DFT results

1. Ga2I3 (space group P21/c), (110) surface: r2SCAN+rVV10 surface ionisation energy I at the semilocal level 5.90 eV, surface electron affinity (semilocal DFT) 3.34 eV
2. (001) scheelite-type bismuth(III) arsenate surface: r2SCAN+rVV10 surface ionisation energy I at the semilocal level 7.76 eV, surface electron affinity (semilocal DFT) 4.21 eV